Simulation summary

- triclinic Al$_{2}$ZnTe$_{2}$Se$_{2}$ [P1], at 600 kelvin: r2SCAN+rVV10 50% quantile of the κ$_{L}$-weighted phonon frequency distribution for a 100 nm grain size 45 cm-1, 90% quantile of the κ$_{L}$-weighted phonon frequency distribution for a 100 nm grain size 89 cm-1
- orthorhombic Al$_{4}$AuNiY$_{2}$ [Amm2]: DFT-r2SCAN calculated band gap 0.0 eV
- orthorhombic CaSi$_{6}$N$_{8}$ [Imm2]: AFQMC on cohesion (with the RPA's size correction) E$_{coh}$ (AFQMC) 5.86 eV per atom, correlation share of E$_{coh}$ 36.7 %
- hexagonal GaTmO$_{3}$ [P6$_{3}$cm]: DD-RSH-CAM (remark: 4f levels left out) calculated band gap 6.1 eV
- C8H14O2N2 [P-1]: r2SCAN+rVV10 DOS effective mass m$_{d}$* of the conduction band 7.2 mₑ, effective density of states at the conduction band edge at room temperature 4.8e+20 per cm³, energy separation to the next conduction band 0.41 eV, hole effective mass 1.6 mₑ, density-of-states mass m$_{d}$* for holes 4.9 mₑ, 300 K effective density of valence-band states N$_{V}$ 2.7e+20 per cm³
- orthorhombic Cd$_{3}$RhK(001) [Imma]: DFT-r2SCAN WF 3.3 eV
- V3OF11 [P21]: r2SCAN+U+rVV10 in-plane hole effective mass 5.7 mₑ, density-of-states mass m$_{d}$* for holes 11 mₑ, 300 K effective density of valence-band states N$_{V}$ 9.1e+20 per cm³, separation of the two highest valence bands in the VBM spin channel 0.00 eV, energy offset to the valence-band maximum of the other spin channel 0.26 eV
- monoclinic GaIn$_{2}$La$_{2}$ [C2/m]: DFT-r2SCAN ε$_{2}$ at 0.5 eV excluding the intraband (Drude) term 46, ε$_{2}$ at 0.75 eV excluding the intraband (Drude) term 37, ε$_{2}$ at 1 eV excluding the intraband (Drude) term 28, ε$_{2}$ at 1.25 eV excluding the intraband (Drude) term 24, ε$_{2}$ at 1.5 eV excluding the intraband (Drude) term 20, ε$_{2}$ at 2 eV excluding the intraband (Drude) term 17
- monoclinic C$_{12}$H$_{12}$B$_{2}$N$_{4}$ [P2$_{1}$/c]: r2SCAN+rVV10 energy above hull (E$_{hull}$) 190 meV/atom, E$_{coh}$ 5.24 eV per atom, volumetric mass density 1.42 g/cm³
- trigonal RhFe$_{2}$ [P$\bar{3}$m1]: DFT-r2SCAN rigidity modulus 106 GPa, modulus of elasticity in tension 272 GPa
- AgInTeSe [Cc], electrons: r2SCAN+SOC (remark: The undoped crystal's own electrons and holes change the coefficient by 10 μV/K or more up to 10¹⁸ per cm³ at 900 K, and the second set's often at heavier doping and lower temperature too. Those values hang on the gap, and on giving electrons and holes the same relaxation time. r2SCAN usually makes a gap too narrow. HSE06 gives these bands a gap of 0.81 eV) maximum power factor per unit relaxation time (PF/τ) at room temperature 0.91 ×10¹⁰ W/(m K² s), maximum power factor per unit relaxation time (PF/τ) at 600 K 2.6 ×10¹⁰ W/(m K² s), maximum power factor per unit relaxation time (PF/τ) at 900 K 4.8 ×10¹⁰ W/(m K² s)
- Ni(001)/wurtzite-structured BeO(10$\bar{1}$0) interface: r2SCAN+rVV10 interlayer distance at the interface 2.05 angstrom
- monoclinic Co$_{3}$Ag$_{2}$Ir [P2/m]: DFT-PBEsol polycrystalline longitudinal elastic wave velocity v$_{l}$ 4.719 km s⁻¹, v$_{t}$ (polycrystal) 2.272 km s⁻¹, elastic-constant Debye temperature T$_{D}$ 321.3 K
- orthorhombic GaAlAsBi [Pmc2$_{1}$]: DFT-PBEsol E$_{f}$ -0.1 eV per atom
- orthorhombic FeCa$_{3}$Cl$_{8}$ [C222]: r2SCAN+U+rVV10 average spin moment per Fe atom including induced moments 4 Bohr magnetons
- monoclinic HfK$_{2}$F$_{6}$ [C2/c], electron transport: r2SCAN+SOC (remark: The electrons are so heavy that they may hop rather than move in bands, which the calculation assumes) absolute Seebeck coefficient S(T = 600 K) at doping level N = 1e+18 cm⁻³ -784 uV/K, absolute Seebeck coefficient S(T = 600 K) at doping level N = 1e+19 cm⁻³ -585 uV/K, absolute Seebeck coefficient S(T = 600 K) at doping level N = 1e+20 cm⁻³ -387 uV/K, absolute Seebeck coefficient S(T = 600 K) at doping level N = 1e+21 cm⁻³ -190 uV/K
- orthorhombic Ga$_{2}$SiO$_{4}$F$_{2}$ [Pnma]: DFT-r2SCAN band gap pressure coefficient 57.5 meV/GPa, calculated bandgap volume deformation potential α$_{V}$ -8.56 eV, calculated volume deformation potential of the minimum direct band gap -8.56 eV, K 149 GPa
- orthorhombic CoTaSi [Pnma]: r2SCAN+rVV10 volumetric mass density 11.45 g/cm³, E$_{compound}$ − E$_{competing}$ phases -118 meV/atom, E$_{coh}$ 6.74 eV per atom, density of states at the Fermi energy 0.22 per eV per atom
- orthorhombic Al$_{4}$GeS$_{7}$ [Pmn2$_{1}$], electron transport: HSE06+SOC maximum power factor per unit relaxation time (PF/τ) at room temperature 9.3 ×10¹⁰ W/(m K² s), maximum power factor per unit relaxation time (PF/τ) at 600 K 18 ×10¹⁰ W/(m K² s), maximum power factor per unit relaxation time (PF/τ) at 900 K 20 ×10¹⁰ W/(m K² s)
- tetragonal AuTa$_{8}$ [I4/mmm]: DFT-r2SCAN density of states at the Fermi level 0.69 per eV per atom
- trigonal Mo$_{2}$WSe$_{4}$S$_{2}$ [P3m1]: HSE06+SOC a-axis Seebeck coefficient α$_{a}$ (undoped, T = 600 K) -489 uV/K, a-axis Seebeck coefficient α$_{a}$ (undoped, T = 900 K) -322 uV/K
- orthorhombic Al$_{12}$FeCr [Amm2]: DFT-r2SCAN volume 15 Å^3/atom
- orthorhombic PdRuMg$_{4}$La$_{2}$ [Amm2]: DFT-r2SCAN rigidity modulus 24.3 GPa, modulus of elasticity in tension 63.1 GPa, transverse contraction ratio 0.30, volumetric mass density 5.13 g/cm³, K 51.9 GPa, elastic anisotropy index Aᵁ 1.1
- Pt5Li [P4/mmm]: PET-OMat-S (machine-learned potential) min. optical phonon freq. at Γ (imag. as negative) 41.47 cm-1